{"formula": "monoclinic samarium iodate (Sm(IO₃)₃)", "sg": "P2₁/c", "case": "Sm-site Mg, in equilibrium with the host's decomposition products", "xc": "r2SCAN with HSE06 band edges", "remark": "further charges may be stable", "defect formation energy with EF halfway between the VBM and CBM [eV]": 1.11}
{"formula": "tetragonal Cd₂P₄SiSn", "sg": "I4̄", "case": "Si vacancy defect, at the defect's most favorable μ limit", "xc": "r2SCAN with HSE06 band edges", "defect formation energy with EF halfway between the VBM and CBM [eV]": 1.53}
{"formula": "orthorhombic CN₄Si₂", "sg": "Aea2", "case": "N-site O, 8b (0.03, 0.09, 0.06), μi set by the competing phases the host would decompose into", "xc": "r2SCAN with HSE06 band edges", "defect formation energy with EF halfway between the VBM and CBM [eV]": 2.79}
{"formula": "cubic lanthanum oxide", "sg": "Ia3̄", "case": "La-site Hf, Wyckoff position 8a at (0, 0, 0), chemical potentials most favourable to the defect", "xc": "r2SCAN with HSE06 band edges", "remark": "further charges may be stable", "defect formation energy with EF halfway between the VBM and CBM [eV]": -1.06}
{"formula": "β-niobium oxynitride", "case": "N vacancy defect, in equilibrium with the host's decomposition products", "xc": "r2SCAN with HSE06 band edges", "remark": "further charges may be stable", "defect formation energy with EF halfway between the VBM and CBM [eV]": -0.14}
{"formula": "NaErS2", "sg": "R-3m", "case": "Mg on Na's site, in the growth that favours it most", "xc": "r2SCAN with HSE06 band edges", "remark": "further charges may be stable", "defect formation energy with EF halfway between the VBM and CBM [eV]": -0.76}
{"formula": "guanajuatite (bismuth selenide)", "case": "Bi vacancy defect, 4c position, (x, y, z) = (0.01, 0.25, 0.17), growth chemical potentials minimizing the defect's E_form", "xc": "r2SCAN+rVV10 with HSE06 band edges", "defect formation energy with EF halfway between the VBM and CBM [eV]": 1.04}
{"formula": "half-Heusler ScPtSb", "sg": "F-43m", "case": "Sc vacancy, in the growth that favours it most", "xc": "r2SCAN with HSE06 band edges", "remark": "further charges may be stable", "defect formation energy with EF halfway between the VBM and CBM [eV]": 0.22}
{"formula": "cubic ordered Mg₀.₇₅Zn₀.₂₅O", "sg": "Pm3̄m", "case": "Zn vacancy defect, at the defect's most favorable μ limit", "xc": "r2SCAN with HSE06 band edges", "remark": "further charges may be stable", "defect formation energy with EF halfway between the VBM and CBM [eV]": 0.45}
{"formula": "Cu2ZnSnSeS3", "sg": "P1", "case": "Sn vacancy, in the growth that favours it most", "xc": "r2SCAN with HSE06 band edges", "remark": "further charges may be stable", "defect formation energy with EF halfway between the VBM and CBM [eV]": 3.36}
{"formula": "monoclinic RhSSn", "sg": "P2₁/c", "case": "S-site N, at the defect's most favorable μ limit", "xc": "r2SCAN with HSE06 band edges", "defect formation energy with EF halfway between the VBM and CBM [eV]": 3.43}
{"formula": "BaY2Te4", "sg": "Pnma", "case": "Ba vacancy, in the growth that favours it most", "xc": "r2SCAN+rVV10 with HSE06 band edges", "remark": "further charges may be stable", "defect formation energy with EF halfway between the VBM and CBM [eV]": 0.57}
{"formula": "Ag2CdSiTeSe3", "sg": "Cm", "case": "In on Cd's site, in the growth that favours it most", "xc": "r2SCAN+rVV10 with HSE06 band edges", "remark": "further charges may be stable", "defect formation energy with EF halfway between the VBM and CBM [eV]": 0.44}
{"formula": "tetragonal Cd₅OS₄", "sg": "I4̄m2", "case": "O-site N, at the defect's most favorable μ limit", "xc": "r2SCAN with HSE06 band edges", "defect formation energy with EF halfway between the VBM and CBM [eV]": 2.69}
{"formula": "SrCaSi", "sg": "Pnma", "case": "interstitial Si, in the growth that favours it most", "xc": "r2SCAN with HSE06 band edges", "defect formation energy with EF halfway between the VBM and CBM [eV]": 1.70}
{"formula": "tetragonal Ca₂GeMg₂Si", "sg": "P4mm", "case": "Ca-site Li, 1b (0.5 0.5 0.31), allowed μi giving the lowest defect E_form", "xc": "r2SCAN with HSE06 band edges", "defect formation energy with EF halfway between the VBM and CBM [eV]": 0.25}